DFT results

With r²SCAN, we obtain for hexagonal HfSi2 (P6_222) a Hf 5d orbital occupancy per atom of 3.4, a centroid of the occupied Hf 5d PDOS (EF = 0) of -2.47 eV, a Si 3p orbital occupancy per atom of 2.7 and a centroid of the occupied Si 3p PDOS (EF = 0) of -3.36 eV.
With r²SCAN, we obtain for tetragonal InAuAg (I4mm) an In 5p orbital occupancy per atom of 2.3 and a centroid of the occupied In 5p PDOS (EF = 0) of -3.72 eV.
Calculations on orthorhombic Ga3Rh2Mg3 (Cmcm) with r²SCAN yield a Rh-4d N(EF) per eV per Rh atom of 0.66, a Ga-4s N(EF) per eV per Ga atom of 0.053 and a Ga-4p N(EF) per eV per Ga atom of 0.49.
Calculations on Immm V3B4(001) on top of P4_2/mnm NiF2(100) with r2SCAN+rVV10 yield a smallest cross-interface atomic separation of 1.98 angstrom and a dipole potential step across the interface of -1.65 eV.